First-principles data

Formula  Symmetry  Functional  Remark  Result
InAlO₂  Cm  GGA-PBEsol  doubtful: it relaxed to a cell whose proportions differ from the given one's by over 8%  unit cell volume 264.6 Å³; number of formula units Z 4
Ti2SiGe  P2/m  PET-OMAD-S (machine-learned potential)  -  unit cell volume 59.17 Å³; number of atoms in the cell 4
HoSb2O4I  P4/mmm  MACE-MPA-0 (machine-learned potential)  -  unit cell volume (8 atoms) 139.1 Å³; volume per atom 17.39 Å³
Ba(SCN)2  C2/c  HSEsol  -  unit cell volume (Z = 4) 592.8 Å³
CaAl2S4  Cccm  r²SCAN  -  unit cell volume (28 atoms) 616.5 Å³
Na₂Mg₃F₈  C2/m  r²SCAN+rVV10  -  unit cell volume 317.7 Å³; number of formula units Z 2
BaCa₃Sn₂Bi₂  Fmmm  HSE  -  unit cell volume 1018 Å³; number of formula units Z 4; volume per atom 31.81 Å³
InSbSe₃  Cmc2₁  r²SCAN+rVV10  -  unit cell volume (20 atoms) 534.4 Å³; volume per atom 26.72 Å³
InAsF₆  R3̄  r²SCAN  -  unit cell volume (hexagonal axes, 24 atoms) 363.1 Å³
ordered HgSe₀.₅S₀.₅  P4̄m2  r²SCAN  -  unit cell volume 111.0 Å³; number of atoms in the cell 4; volume per atom 27.75 Å³
RbBr₅  P4bm  r²SCAN+rVV10  -  unit cell volume 394.8 Å³; number of formula units Z 2
CaPbTi₂O₆  P4/mmm  GGA-PBE  -  unit cell volume (Z = 1) 121.1 Å³
ScAlO₃  R3c  rigid-ion Morse (force field)  -  unit cell volume (hexagonal axes) 301.2 Å³; number of atoms in the cell 30
CrRu₃  Pm3̄m  MACE-MPA-0 (machine-learned potential)  -  unit cell volume (Z = 1) 54.20 Å³
Cs₂HfS₃  Cmcm  r²SCAN+rVV10  -  unit cell volume 786.0 Å³; number of atoms in the cell 24; volume per atom 32.75 Å³
TiCu3Si2  P4/nmm  r²SCAN  -  unit cell volume (Z = 2) 154.2 Å³; volume per atom 12.85 Å³
Hf2TiC2  C2/m  r²SCAN  -  unit cell volume (Z = 4) 280.8 Å³; volume per atom 14.04 Å³
Ca4PbTeSe4  I4/m  r²SCAN+rVV10  -  unit cell volume (20 atoms) 555.1 Å³
K5TaO4  P4/nbm  r²SCAN  -  unit cell volume 552.2 Å³; number of formula units Z 2
vacancy-ordered double perovskite Cs₂PtBr₆  -  GGA-PBEsol  -  unit cell volume 1197 Å³; number of atoms in the cell 36
Hf5W2C6O2  R-3m  r²SCAN  -  unit cell volume (hexagonal axes) 534.6 Å³; number of formula units Z 3; volume per atom 11.88 Å³
Au3Pd  P63/mmc  MACE-MPA-0 (machine-learned potential)  -  unit cell volume (8 atoms) 139.2 Å³
BaMg₂Zn  R3m  GGA-PBEsol  -  unit cell volume (hexagonal axes, 12 atoms) 358.1 Å³; volume per atom 29.84 Å³
TiTaVRh  F4̄3m  PET-OMAD-S (machine-learned potential)  -  unit cell volume (16 atoms) 237.9 Å³; volume per atom 14.87 Å³